r²SCAN+SOC gives SnWO4 (Pnna) (remark: The undoped crystal's own electrons and holes change the coefficient by 10 μV/K or more up to 10¹⁸ per cm³ at 900 K, and the second set's often at heavier doping and lower temperature too. Those values hang on the gap, and on giving electrons and holes the same relaxation time. r2SCAN usually makes a gap too narrow. HSE06 gives these bands a gap of 2.05 eV) an a-axis electrical conductivity per relaxation time σ/τ of the undoped material at 900 K of 0.0033 ×10¹⁸ per Ω m s, an intrinsic σ/τ along b at 900 K of 0.00045 ×10¹⁸ per Ω m s and an intrinsic c-axis conductivity normalised by the relaxation time τ at 900 K of 0.0017 ×10¹⁸ per Ω m s.

r²SCAN+rVV10 predicts that C5H6N2O2S (P-1) has an E_above_hull of 174 meV atom⁻¹, a cohesive energy Ec of 4.76 eV/atom and a theoretical density of 1.65 g/cm3.

DFT (LDA) predicts that a (110)-oriented surface of ordered NiGa0.8Al0.2 (P4/mmm) (4.1 Å film) has an electronic DOS in a window of about ±0.2 eV centered on the Fermi energy of 0.690 states/eV per atom.

DFT-r2SCAN gives YOsH6 (R-3m) (remark: doubtful: the result may have an error that comes from the set-up or the analysis) a largest single-site spin moment (m_max) of 0.430 μB.

r²SCAN+U predicts that Cu2FeO4 (I41/amd) has a magnetization of 0.61 T and an electron spin polarisation at εF of -99 %.

r²SCAN+rVV10 shifted to the HSE06 gap predicts that Bi3PoCl7 (P3m1) has a direct absorption onset at α = 1 μm⁻¹ of 3.26 eV, a calculated blueshift of the absorption onset from the bandgap of 0.37 eV, a direct absorption onset at α = 10 μm⁻¹ of 3.35 eV, an α at 589 nm (direct transitions only) of 0.00 per μm and a limiting efficiency of a 0.5-micrometre-thick solar cell based on the direct absorption spectrum of 2.2 %.

DFT-r2SCAN gives GdOS (Cmce) an E_above_hull of 23 meV atom⁻¹, a cohesive energy Ec of 6.10 eV/atom and a theoretical density of 6.61 g/cm3.

r²SCAN+rVV10 gives C16H10N2OS (P-1) a C 2p electron count per atom (filled states) of 2.7, a band center ε_2p − E_VBM of occupied C states of -4.93 eV, a H 1s electron count per atom (filled states) of 0.7, a band center ε_1s − E_VBM of occupied H states of -5.97 eV, an O 2p electron count per atom (filled states) of 4.4 and a band center ε_2p − E_VBM of occupied O states of -5.21 eV.

DFT-r2SCAN gives rock-salt SnAs a Drude plasma energy of 8.8 eV, a r.m.s. band velocity at the Fermi level of 1.51 ×10⁶ m/s, a logarithmic average phonon frequency ω_log of 14 meV, a coupling-weighted RMS phonon energy of 14 meV, a λ⟨ω²⟩ of 110 meV² and a phonon energy ħω where cumulative λ(ω) reaches λ/2 of 15 meV.

r²SCAN+U shifted to the HSE06 gap gives FeSiP3O11 (R-3c) a direct absorption onset at α = 1 μm⁻¹ of 4.45 eV, a calculated blueshift of the absorption onset from the bandgap of 0.01 eV, a direct absorption onset at α = 10 μm⁻¹ of 4.49 eV, an α at 589 nm (direct transitions only) of 0.00 per μm and a limiting efficiency of a 0.5-micrometre-thick solar cell based on the direct absorption spectrum of 0.0 %.

DFT-r2SCAN predicts that a (101)-oriented surface of LaCoAsN (P4/nmm) (top layer AsN, then Co) has a work function Φ of 4.56 eV.

DFT-r2SCAN predicts that EuAgP (P63/mmc) has a bulk modulus of 66 GPa.

r²SCAN+U+rVV10 predicts that CoO2 (C2/m) (at 300 K) has a median group velocity of heat-carrying phonons along the direction of highest thermal conductivity of 4.8 km s⁻¹ and a median phonon lifetime (heat-carrying modes, κ_max direction) of 17 ps.

r²SCAN+U gives Mn3CrO6 (R-3) (at 600 K) an a-axis lattice thermal conductivity of a single 100 nm grain of 3.0 W/mK, a phonon thermal conductivity in the b direction inside one 100 nm grain of 3.0 W/mK and a κL along c in a single 100 nm grain of 2.8 W/mK.

DFT-HSE06 predicts that Ag7Hf6F31 (R-3) has a calculated Eg^dir of 4.85 eV, a calculated electronic band gap Eg with SOC included of 4.73 eV and a calculated smallest same-k valence-to-conduction gap with SOC of 4.73 eV.

r²SCAN+SOC gives Rb2TlYCl6 (P21/c) a SOC-corrected r2SCAN band gap of 4.30 eV.